With r²SCAN, we obtain for the Fe-Rh compound Fe₄Rh (C2/m, No. 12) a density of electronic states at ε_F of 0.42 per eV per atom. Calculations on GdIrBN (P4/nmm, No. 129) with r²SCAN yield a density of electronic states at ε_F of 0.13 per eV per atom. Calculations on Zr4RhPd3 (Pm) with r²SCAN yield a density of electronic states at ε_F of 0.69 per eV per atom. Calculations on thallium nickel plutonium sulfide (TlNiPu₂S₄) (Cmcm, No. 63) with r²SCAN yield a density of electronic states at ε_F of 0.34 per eV per atom. With r²SCAN, we obtain for the Rh-Pd-Cu-Sn compound RhPdCuSn (F-43m, No. 216) a density of electronic states at ε_F of 0.58 per eV per atom. Calculations on the Ta-Tc-Os compound Ta₅Tc₄Os (P4/mmm, No. 123) with r²SCAN yield a density of electronic states at ε_F of 0.28 per eV per atom. Calculations on the V-Fe compound V₃Fe (Fm-3m, No. 225) with r²SCAN yield a density of electronic states at ε_F of 0.66 per eV per atom. Calculations on the Co-Ni-Cu compound CoNiCu (P3m1, No. 156) with r²SCAN yield a density of electronic states at ε_F of 0.69 per eV per atom. With r²SCAN, we obtain for LaNiSb2 (P4/nmm) a density of electronic states at ε_F of 0.66 per eV per atom. Calculations on the Ti-Ta-Rh compound Ti₂Ta₃Rh (C2/m, No. 12) with r²SCAN yield a density of electronic states at ε_F of 0.94 per eV per atom. Calculations on the Sr-Pt-In compound SrPtIn₄ (Pmma, No. 51) with r²SCAN yield a density of electronic states at ε_F of 0.35 per eV per atom. Calculations on the Mg-Pt-Zn compound Mg₂PtZn₆ (C2/m, No. 12) with r²SCAN yield a density of electronic states at ε_F of 0.26 per eV per atom. With r²SCAN, we obtain for the W-Rh-Ir compound W₂RhIr₅ (Amm2, No. 38) a density of electronic states at ε_F of 0.54 per eV per atom. With r²SCAN, we obtain for lanthanum vanadium nitride (La₂V₂N₅) (C2/m, No. 12) a density of electronic states at ε_F of 0.31 per eV per atom. Calculations on the Ca-Pt-Zn compound Ca₃Pt₇Zn₂ (R-3m, No. 166) with r²SCAN yield a density of electronic states at ε_F of 0.51 per eV per atom. Calculations on the Ni-Pt-Cu compound Ni₅Pt₂Cu₂ (C2/m, No. 12) with r²SCAN yield a density of electronic states at ε_F of 0.95 per eV per atom.